We ran r²SCAN+D3(BJ) on strontium zirconium trioxide in C2/c, monoclinic and found that its volume of the conventional unit cell is 616.9 Å³ and its number of formula units Z is 8.
We ran PW91 on AuCu3Sb4 in P2/m, monoclinic and found that its unit cell volume (8 atoms) is 168.6 Å³.
When Au3Ag4In2 in C2/m, monoclinic is calculated with PET-OMat-S (machine-learned potential), the unit cell volume (Z = 2) is 338.2 Å³.
When CaPdGe3 in I4mm, tetragonal is calculated with DFT (PBEsol), the volume of the unit cell (10 atoms) is 194.8 Å³.
When orthorhombic palladium diselenide is calculated with vdW-DF2, the unit-cell volume is 310.4 Å³ and the number of formula units Z is 4.
We ran MACE-MPA-0 (machine-learned potential) on Pd3Au2CuSn2 in Pmm2, orthorhombic and found that its volume of the conventional unit cell (Z = 1) is 137.0 Å³.
We ran hybrid DFT (HSE06) on Ag2Sb2O7 in C2/m, monoclinic and found that its unit cell volume is 336.8 Å³, its number of atoms in the cell is 22 and its volume per atom is 15.31 Å³.
We ran DFT-LDA on TaWC2 in P-6m2 and found that its unit cell volume (4 atoms) is 42.61 Å³ and its volume per atom is 10.65 Å³.